First-principles data

An O atom occupying a F lattice site in CsBF$_{4}$ (caesium tetrafluoroborate) [Pnma] (site 4c at 0.12 0.25 0.56, in the growth that favours it most) was studied in r2SCAN with HSE06 band edges, where its formation energy with Fermi level at valence band top (charge 0) equals 1.84 eV and its formation energy with Fermi level at valence band top (charge -1) equals 7.10 eV.
A Ni atom occupying a La lattice site in LaSeF (lanthanum fluoride selenide) [P6$_{3}$/mmc] (in the growth that favours it most) was studied in r2SCAN with HSE06 band edges, where its formation energy with Fermi level at valence band top (charge +1) equals 4.16 eV, its formation energy with Fermi level at valence band top (charge 0) equals 3.90 eV, its formation energy with Fermi level at valence band top (charge -1) equals 4.21 eV, its formation energy with Fermi level at valence band top (charge -2) equals 6.23 eV and its formation energy with Fermi level at valence band top (charge -3) equals 9.03 eV.
Within r2SCAN+rVV10 with HSE06 band edges, a F atom occupying a Se lattice site in SnAg$_{2}$Te$_{2}$Se [Cmc2$_{1}$] (in the growth that favours it most) is found to have a formation energy with Fermi level at valence band top (charge +1) of 1.64 eV and a formation energy with Fermi level at valence band top (charge -1) of 1.43 eV.
Within r2SCAN with HSE06 band edges, O vacancy in DyOF [R-3m] (in the growth that favours it most) (remark: further charges may be stable) is found to have a formation energy with Fermi level at valence band top (charge +2) of -8.21 eV, a formation energy with Fermi level at valence band top (charge +1) of -4.00 eV, a formation energy with Fermi level at valence band top (charge 0) of 0.72 eV, a formation energy with Fermi level at valence band top (charge -1) of 6.64 eV and a formation energy with Fermi level at valence band top (charge -2) of 12.79 eV.
A vacancy on the Li sublattice in Li$_{3}$NaSiO$_{4}$ [I4$_{1}$/a] (site 16f at 0.0 0.39 0.32, in the growth that favours it most) was studied in r2SCAN with HSE06 band edges (remark: further charges may be stable), where its formation energy with Fermi level at valence band top (charge 0) equals 1.60 eV and its formation energy with Fermi level at valence band top (charge -1) equals 3.53 eV.
Within r2SCAN with HSE06 band edges, a vacancy on the O sublattice in Zn$_{3}$(AsO$_{4}$)$_{2}$ (zinc orthoarsenate) [P2$_{1}$/c] (site 4e at 0.28 0.64 0.47, in the growth that favours it most) (remark: further charges may be stable) is found to have a formation energy with Fermi level at valence band top (charge +2) of -3.46 eV, a formation energy with Fermi level at valence band top (charge +1) of -0.71 eV and a formation energy with Fermi level at valence band top (charge 0) of 0.93 eV.
Within r2SCAN with HSE06 band edges, Li on Ca's site in SrCa4O5 [C2/m] (site 4i at 0.4 0 0.6, in the growth that favours it most) is found to have a formation energy with Fermi level at valence band top (charge +2) of 1.50 eV, a formation energy with Fermi level at valence band top (charge 0) of 1.63 eV and a formation energy with Fermi level at valence band top (charge -1) of 2.52 eV.
Within r2SCAN+rVV10 with HSE06 band edges, a Tb atom occupying a Sb lattice site in ordered Sb$_{2}$Se$_{0.75}$S$_{2.25}$ [P$\bar{1}$] (site 2i at 0.14 0.82 0.53, in the growth that favours it most) (remark: further charges may be stable) is found to have a formation energy with Fermi level at valence band top (charge +2) of -0.31 eV, a formation energy with Fermi level at valence band top (charge 0) of 0.23 eV and a formation energy with Fermi level at valence band top (charge -2) of 2.75 eV.
Within r2SCAN with HSE06 band edges, a Se atom occupying an O lattice site in ferroelectric orthorhombic hafnia (site 4a at 0.13 0.43 0.36, in the growth that favours it most) (remark: further charges may be stable) is found to have a formation energy with Fermi level at valence band top (charge +4) of -3.13 eV, a formation energy with Fermi level at valence band top (charge +3) of -1.38 eV and a formation energy with Fermi level at valence band top (charge 0) of 3.45 eV.
A Si antisite on the N site in Ca$_{5}$Si$_{2}$N$_{6}$ [C2/m] (site 4i at 0.39 0 0.58, in the growth that favours it most) was studied in r2SCAN with HSE06 band edges, where its formation energy with Fermi level at valence band top (charge +3) equals 0.08 eV, its formation energy with Fermi level at valence band top (charge 0) equals 2.56 eV and its formation energy with Fermi level at valence band top (charge -1) equals 4.24 eV.
Within r2SCAN+rVV10 with HSE06 band edges, a Ge antisite on the Zn site in kesterite ZnCu$_{2}$GeTe$_{4}$ (in the growth that favours it most) (remark: further charges may be stable) is found to have a formation energy with Fermi level at valence band top (charge +2) of 0.42 eV, a formation energy with Fermi level at valence band top (charge +1) of 0.68 eV and a formation energy with Fermi level at valence band top (charge 0) of 1.20 eV.
Within r2SCAN+rVV10 with HSE06 band edges, a vacancy on the Se sublattice in InZnAgSe$_{3}$ [Cm] (site 2a at 0.5 0 0.27, in the growth that favours it most) (remark: further charges may be stable) is found to have a formation energy with Fermi level at valence band top (charge +2) of 1.55 eV and a formation energy with Fermi level at valence band top (charge 0) of 1.52 eV.
A F atom occupying a S lattice site in Li$_{3}$BS$_{3}$ (lithium orthothioborate) [Pnma] (site 4c at 0.3 0.25 0.16, in the growth that favours it most) was studied in r2SCAN with HSE06 band edges, where its formation energy with Fermi level at valence band top (charge +1) equals -0.39 eV, its formation energy with Fermi level at valence band top (charge 0) equals 2.32 eV and its formation energy with Fermi level at valence band top (charge -1) equals 5.92 eV.
A Si atom occupying an Al lattice site in AlAgTeSe [I2$_{1}$2$_{1}$2$_{1}$] (in the growth that favours it most) was studied in r2SCAN+rVV10 with HSE06 band edges, where its formation energy with Fermi level at valence band top (charge +1) equals -0.40 eV, its formation energy with Fermi level at valence band top (charge 0) equals 1.42 eV and its formation energy with Fermi level at valence band top (charge -1) equals 3.02 eV.
Within r2SCAN with HSE06 band edges, a C atom occupying an O lattice site in pseudowollastonite-type barium germanate (site 8f at 0.11 0.31 0.75, in the growth that favours it most) is found to have a formation energy with Fermi level at valence band top (charge -1) of 7.70 eV and a formation energy with Fermi level at valence band top (charge -2) of 12.37 eV.
Interstitial S in NdCuS2 [P21/c] (in the growth that favours it most) was studied in r2SCAN with HSE06 band edges (remark: further charges may be stable), where its formation energy with Fermi level at valence band top (charge +2) equals 2.18 eV, its formation energy with Fermi level at valence band top (charge +1) equals 1.75 eV, its formation energy with Fermi level at valence band top (charge 0) equals 1.51 eV and its formation energy with Fermi level at valence band top (charge -2) equals 5.06 eV.
An Al antisite on the Cd site in Al$_{4}$CdAs$_{4}$Se [R3m] (in the growth that favours it most) was studied in r2SCAN with HSE06 band edges, where its formation energy with Fermi level at valence band top (charge +1) equals -1.05 eV, its formation energy with Fermi level at valence band top (charge 0) equals 1.14 eV and its formation energy with Fermi level at valence band top (charge -1) equals 3.48 eV.
An Al antisite on the P site in zinc blende aluminium phosphide [F$\bar{4}$3m] (in the growth that favours it most) was studied in r2SCAN with HSE06 band edges (remark: further charges may be stable), where its formation energy with Fermi level at valence band top (charge +4) equals 0.94 eV, its formation energy with Fermi level at valence band top (charge +3) equals 1.40 eV, its formation energy with Fermi level at valence band top (charge +2) equals 1.89 eV, its formation energy with Fermi level at valence band top (charge +1) equals 2.27 eV, its formation energy with Fermi level at valence band top (charge 0) equals 3.49 eV and its formation energy with Fermi level at valence band top (charge -1) equals 4.99 eV.
A N atom occupying an O lattice site in ordered Mg$_{0.25}$Cd$_{0.75}$O [Pmmm] (site 1g at 0 0.5 0.5, in the growth that favours it most) was studied in r2SCAN with HSE06 band edges, where its formation energy with Fermi level at valence band top (charge -1) equals 4.09 eV.
Within r2SCAN with HSE06 band edges, a Ge atom occupying an Al lattice site in α-aluminium fluoride (in the growth that favours it most) (remark: further charges may be stable) is found to have a formation energy with Fermi level at valence band top (charge +1) of -4.58 eV and a formation energy with Fermi level at valence band top (charge -1) of 8.50 eV.
S on In's site in InPS4 [I-4] (in the growth that favours it most) was studied in r2SCAN with HSE06 band edges, where its formation energy with Fermi level at valence band top (charge +3) equals 0.65 eV, its formation energy with Fermi level at valence band top (charge +2) equals 0.65 eV, its formation energy with Fermi level at valence band top (charge +1) equals 0.91 eV, its formation energy with Fermi level at valence band top (charge 0) equals 1.58 eV and its formation energy with Fermi level at valence band top (charge -1) equals 2.94 eV.
A Mn atom occupying a Sc lattice site in InScY$_{2}$S$_{6}$ [R3] (in the growth that favours it most) was studied in r2SCAN with HSE06 band edges, where its formation energy with Fermi level at valence band top (charge -1) equals 1.67 eV.
Within r2SCAN with HSE06 band edges, the Li interstitial in SbP$_{5}$O$_{14}$ [Pnma] (in the growth that favours it most) (remark: further charges may be stable) is found to have a formation energy with Fermi level at valence band top (charge +1) of -2.73 eV and a formation energy with Fermi level at valence band top (charge 0) of 2.33 eV.
In vacancy in In7GaO12 [C2/c] (site 4a at 0 0 0, in the growth that favours it most) was studied in r2SCAN with HSE06 band edges, where its formation energy with Fermi level at valence band top (charge +2) equals 4.28 eV, its formation energy with Fermi level at valence band top (charge +1) equals 4.88 eV, its formation energy with Fermi level at valence band top (charge 0) equals 6.20 eV, its formation energy with Fermi level at valence band top (charge -2) equals 9.20 eV and its formation energy with Fermi level at valence band top (charge -3) equals 11.09 eV.